Computed values

compound & symmetry & system & theory & remark & highest power factor over relaxation time (300 K) [×10¹⁰ W/(m K² s)] & highest power factor over relaxation time (600 K) [×10¹⁰ W/(m K² s)] & highest power factor over relaxation time (900 K) [×10¹⁰ W/(m K² s)] \\
\hline
LaPdAs & P6$_{3}$/mmc, no. 194 & conduction electrons & HSE06 + SOC & - & 5.5 & 22 & 30 \\
Ba$_{3}$ZrSn$_{2}$O$_{9}$ & P$\bar{3}$m1, no. 164 & conduction electrons & HSE06 + SOC & - & 2.5 & 6.8 & 12 \\
ScSi$_{4}$B$_{18}$C & C2/m, no. 12 & conduction electrons & r²SCAN + SOC & The undoped crystal's own electrons and holes change the coefficient by 10 μV/K or more up to 10¹⁸ per cm³ at 900 K, and the second set's often at heavier doping and lower temperature too. Those values hang on the gap, and on giving electrons and holes the same relaxation time. r2SCAN usually makes a gap too narrow & 7.1 & 19 & 29 \\
MgAl$_{2}$GeN$_{4}$ & I$\bar{4}$2m, no. 121 & conduction electrons & r²SCAN + SOC & - & 8.3 & 27 & 51 \\